{"compound": "BaBiNbO6", "space_group": "P-31c", "method": "r2SCAN+SOC", "hole-band spin splitting [meV]": 0.00, "valence-band spin-splitting coefficient α [eV Å]": 0.00, "spin-orbit-induced spin splitting in the conduction band [meV]": 0.00, "conduction band spin splitting parameter α_c [eV Å]": 0.00}
{"compound": "C8H10Ag2N6O4S", "space_group": "C2/c", "method": "r2SCAN+SOC", "hole-band spin splitting [meV]": 0.00, "valence-band spin-splitting coefficient α [eV Å]": 0.00, "spin-orbit-induced spin splitting in the conduction band [meV]": 0.00, "conduction band spin splitting parameter α_c [eV Å]": 0.00}
{"compound": "Sr₂Mg₃F₁₀", "space_group": "C2/m, monoclinic", "method": "r2SCAN+SOC", "hole-band spin splitting [meV]": 0.00, "valence-band spin-splitting coefficient α [eV Å]": 0.00, "spin-orbit-induced spin splitting in the conduction band [meV]": 0.00, "conduction band spin splitting parameter α_c [eV Å]": 0.00}
{"compound": "B₂TeO₅", "space_group": "C2/c, monoclinic", "method": "r2SCAN+SOC", "hole-band spin splitting [meV]": 0.00, "valence-band spin-splitting coefficient α [eV Å]": 0.00, "spin-orbit-induced spin splitting in the conduction band [meV]": 0.00, "conduction band spin splitting parameter α_c [eV Å]": 0.00}
{"compound": "lead(IV) oxide", "space_group": "I4/m, tetragonal", "method": "r2SCAN+SOC", "hole-band spin splitting [meV]": 0.00, "valence-band spin-splitting coefficient α [eV Å]": 0.00, "spin-orbit-induced spin splitting in the conduction band [meV]": 0.00, "conduction band spin splitting parameter α_c [eV Å]": 0.00}
{"compound": "PdC10N2H8Cl4", "space_group": "P-1", "method": "r2SCAN+SOC", "hole-band spin splitting [meV]": 0.00, "valence-band spin-splitting coefficient α [eV Å]": 0.00, "spin-orbit-induced spin splitting in the conduction band [meV]": 0.00, "conduction band spin splitting parameter α_c [eV Å]": 0.00}
{"compound": "Tl2MgGeCl6", "space_group": "R-3", "method": "r2SCAN+SOC", "hole-band spin splitting [meV]": 0.00, "valence-band spin-splitting coefficient α [eV Å]": 0.00, "spin-orbit-induced spin splitting in the conduction band [meV]": 0.00, "conduction band spin splitting parameter α_c [eV Å]": 0.00}
{"compound": "Ruddlesden–Popper Li₂SrNb₂O₇", "space_group": "Cmcm, orthorhombic", "method": "r2SCAN+SOC", "hole-band spin splitting [meV]": 0.00, "valence-band spin-splitting coefficient α [eV Å]": 0.00, "spin-orbit-induced spin splitting in the conduction band [meV]": 0.00, "conduction band spin splitting parameter α_c [eV Å]": 0.00}
{"compound": "C₅H₈N₂O₄S", "space_group": "P2₁/c, monoclinic", "method": "r2SCAN+SOC", "hole-band spin splitting [meV]": 0.00, "valence-band spin-splitting coefficient α [eV Å]": 0.00, "spin-orbit-induced spin splitting in the conduction band [meV]": 0.00, "conduction band spin splitting parameter α_c [eV Å]": 0.00}
{"compound": "C₁₇H₁₆N₂O₅", "space_group": "Cc, monoclinic", "method": "r2SCAN+SOC", "hole-band spin splitting [meV]": 0.00, "spin-orbit-induced spin splitting in the conduction band [meV]": 0.00}
{"compound": "K₃Na₃MgCl₈", "space_group": "R3̄m, rhombohedral", "method": "r2SCAN+SOC", "hole-band spin splitting [meV]": 0.00, "valence-band spin-splitting coefficient α [eV Å]": 0.00, "spin-orbit-induced spin splitting in the conduction band [meV]": 0.00, "conduction band spin splitting parameter α_c [eV Å]": 0.00}
{"compound": "YSbO4", "space_group": "I41/a", "method": "r2SCAN+SOC", "hole-band spin splitting [meV]": 0.00, "valence-band spin-splitting coefficient α [eV Å]": 0.00, "spin-orbit-induced spin splitting in the conduction band [meV]": 0.00, "conduction band spin splitting parameter α_c [eV Å]": 0.00}
{"compound": "SrWON₂", "space_group": "Pmc2₁, orthorhombic", "method": "r2SCAN+SOC", "hole-band spin splitting [meV]": 4, "valence-band spin-splitting coefficient α [eV Å]": 0.10, "spin-orbit-induced spin splitting in the conduction band [meV]": 15, "conduction band spin splitting parameter α_c [eV Å]": 0.16}
{"compound": "C₁₃H₁₅N₅O₂S", "space_group": "P1̄, triclinic", "method": "r2SCAN+SOC", "hole-band spin splitting [meV]": 0.00, "valence-band spin-splitting coefficient α [eV Å]": 0.00, "spin-orbit-induced spin splitting in the conduction band [meV]": 0.00, "conduction band spin splitting parameter α_c [eV Å]": 0.00}
{"compound": "Ca3Ge4", "space_group": "P63/m", "method": "r2SCAN+SOC", "hole-band spin splitting [meV]": 0.00, "valence-band spin-splitting coefficient α [eV Å]": 0.00, "spin-orbit-induced spin splitting in the conduction band [meV]": 0.00, "conduction band spin splitting parameter α_c [eV Å]": 0.00}
{"compound": "Li₂CaSnBr₆", "space_group": "R3, rhombohedral", "method": "r2SCAN+SOC", "hole-band spin splitting [meV]": 60, "spin-orbit-induced spin splitting in the conduction band [meV]": 20, "conduction band spin splitting parameter α_c [eV Å]": 0.27}
{"compound": "BiHfTaO₆", "space_group": "P3̄1c, trigonal", "method": "r2SCAN+SOC", "hole-band spin splitting [meV]": 0.00, "valence-band spin-splitting coefficient α [eV Å]": 0.00, "spin-orbit-induced spin splitting in the conduction band [meV]": 0.00, "conduction band spin splitting parameter α_c [eV Å]": 0.00}
{"compound": "K₂Mg₂SbAs", "space_group": "P4mm, tetragonal", "method": "r2SCAN+SOC", "hole-band spin splitting [meV]": 0.00, "spin-orbit-induced spin splitting in the conduction band [meV]": 0.00, "conduction band spin splitting parameter α_c [eV Å]": 0.16}
{"compound": "BaSrNi₂O₆", "space_group": "P6̄m2, hexagonal", "method": "r2SCAN+SOC", "hole-band spin splitting [meV]": 0.00, "spin-orbit-induced spin splitting in the conduction band [meV]": 2}
{"compound": "SrTi(PO₄)₂", "space_group": "C2/m, monoclinic", "method": "r2SCAN+SOC", "hole-band spin splitting [meV]": 0.00, "valence-band spin-splitting coefficient α [eV Å]": 0.00, "spin-orbit-induced spin splitting in the conduction band [meV]": 0.00, "conduction band spin splitting parameter α_c [eV Å]": 0.00}
{"compound": "Cs₂CaSnF₆", "space_group": "Fm3̄m, cubic", "method": "r2SCAN+SOC", "hole-band spin splitting [meV]": 0.00, "valence-band spin-splitting coefficient α [eV Å]": 0.00, "spin-orbit-induced spin splitting in the conduction band [meV]": 0.00, "conduction band spin splitting parameter α_c [eV Å]": 0.00}
{"compound": "Sr2BiAlTe5", "space_group": "Cmc21", "method": "r2SCAN+SOC", "hole-band spin splitting [meV]": 28, "valence-band spin-splitting coefficient α [eV Å]": 0.65, "spin-orbit-induced spin splitting in the conduction band [meV]": 18, "conduction band spin splitting parameter α_c [eV Å]": 0.47}
{"compound": "Cu₂TiS₃", "space_group": "Cc, monoclinic", "method": "r2SCAN+SOC", "hole-band spin splitting [meV]": 9, "spin-orbit-induced spin splitting in the conduction band [meV]": 11}
{"compound": "CsLaGeS4", "space_group": "P21/m", "method": "r2SCAN+SOC", "hole-band spin splitting [meV]": 0.00, "valence-band spin-splitting coefficient α [eV Å]": 0.00, "spin-orbit-induced spin splitting in the conduction band [meV]": 0.00, "conduction band spin splitting parameter α_c [eV Å]": 0.00}